Calculated properties

r2SCAN gives YRhSi [#129] an E_hull of 43 meV per atom, a cohesive energy of 5.81 eV/atom, an electronic density of states at the Fermi level N(EF) of 0.42 per eV per atom, a bare Sommerfeld coefficient of 2.97 mJ/(mol K²) and a density of 6.47 g/cm^3.
r2SCAN predicts that PdAu2Zn4 [#65] has an E_hull of 46 meV per atom, a cohesive energy of 2.68 eV/atom, an electronic density of states at the Fermi level N(EF) of 0.31 per eV per atom, a bare Sommerfeld coefficient of 5.11 mJ/(mol K²), a density of 11.13 g/cm^3 and a SOC-corrected formation energy of -0.288 eV/atom.
r2SCAN predicts that Sc2Ni4Ga3 [#64] has an E_hull of 40 meV per atom, a cohesive energy of 4.47 eV/atom, an electronic density of states at the Fermi level N(EF) of 0.54 per eV per atom, a bare Sommerfeld coefficient of 11.43 mJ/(mol K²) and a density of 6.95 g/cm^3.
r²SCAN+rVV10 predicts that KNpS3 [#221] has an E_hull of 186 meV per atom, a cohesive energy of 4.47 eV/atom, an electronic density of states at the Fermi level N(EF) of 0.42 per eV per atom, a bare Sommerfeld coefficient of 4.95 mJ/(mol K²), a density of 4.53 g/cm^3 and a SOC-corrected formation energy of -1.476 eV/atom.
r2SCAN predicts that CaYPdGa [Amm2] has an E_hull of 89 meV per atom, a cohesive energy of 3.95 eV/atom, an electronic density of states at the Fermi level N(EF) of 0.94 per eV per atom, a bare Sommerfeld coefficient of 8.80 mJ/(mol K²) and a density of 5.35 g/cm^3.
r²SCAN+U+rVV10 predicts that TlCrBr2F [#123] has an E_hull of 10 meV per atom, an electronic density of states at the Fermi level N(EF) of 0.08 per eV per atom, a bare Sommerfeld coefficient of 1.00 mJ/(mol K²), a density of 6.16 g/cm^3 and a SOC-corrected formation energy of -1.441 eV/atom.
r2SCAN gives La2NiCuSi4 [#38] an E_hull of 1 meV per atom, a cohesive energy of 5.13 eV/atom, an electronic density of states at the Fermi level N(EF) of 0.25 per eV per atom, a bare Sommerfeld coefficient of 4.72 mJ/(mol K²) and a density of 5.80 g/cm^3.
r2SCAN gives PbGaTeO6 [#163] an E_hull of 33 meV per atom, a cohesive energy of 4.14 eV/atom, an electronic density of states at the Fermi level N(EF) of 0.24 per eV per atom, a bare Sommerfeld coefficient of 5.04 mJ/(mol K²), a density of 7.24 g/cm^3 and a SOC-corrected formation energy of -1.324 eV/atom.
r2SCAN predicts that YPdGe2 [#71] has an E_hull of 6 meV per atom, a cohesive energy of 4.79 eV/atom, an electronic density of states at the Fermi level N(EF) of 0.33 per eV per atom, a bare Sommerfeld coefficient of 3.12 mJ/(mol K²) and a density of 7.33 g/cm^3.
r2SCAN gives V5Ge [#65] an E_hull of 91 meV per atom, a cohesive energy of 4.71 eV/atom, an electronic density of states at the Fermi level N(EF) of 0.87 per eV per atom, a bare Sommerfeld coefficient of 12.24 mJ/(mol K²) and a density of 6.77 g/cm^3.
r2SCAN predicts that FeNi5Pd6 [#10] has an E_hull of 62 meV per atom, a cohesive energy of 4.39 eV/atom, an electronic density of states at the Fermi level N(EF) of 0.97 per eV per atom, a bare Sommerfeld coefficient of 27.4 mJ/(mol K²) and a density of 10.47 g/cm^3.
r2SCAN predicts that NiPdGe2 [Pmc21] has an E_hull of 12 meV per atom, a cohesive energy of 4.46 eV/atom, an electronic density of states at the Fermi level N(EF) of 0.27 per eV per atom, a bare Sommerfeld coefficient of 2.60 mJ/(mol K²) and a density of 8.76 g/cm^3.
r2SCAN gives TaPdAu2 [P21/m] an E_hull of 80 meV per atom, a cohesive energy of 4.89 eV/atom, an electronic density of states at the Fermi level N(EF) of 0.46 per eV per atom, a bare Sommerfeld coefficient of 4.36 mJ/(mol K²), a density of 16.79 g/cm^3 and a SOC-corrected formation energy of -0.178 eV/atom.
r2SCAN predicts that MnCo3 [I4/mmm] has an E_hull of 146 meV per atom, a cohesive energy of 4.32 eV/atom, an electronic density of states at the Fermi level N(EF) of 0.62 per eV per atom, a bare Sommerfeld coefficient of 5.88 mJ/(mol K²) and a density of 8.21 g/cm^3.
r2SCAN gives Ru2GeP [#14] an E_hull of 0.0 meV per atom, a cohesive energy of 5.44 eV/atom, an electronic density of states at the Fermi level N(EF) of 0.28 per eV per atom, a bare Sommerfeld coefficient of 2.68 mJ/(mol K²) and a density of 9.07 g/cm^3.
r2SCAN gives Np2Se [#164] an E_hull of 151 meV per atom, a cohesive energy of 4.80 eV/atom, an electronic density of states at the Fermi level N(EF) of 0.32 per eV per atom, a bare Sommerfeld coefficient of 2.25 mJ/(mol K²), a density of 15.41 g/cm^3 and a SOC-corrected formation energy of -1.010 eV/atom.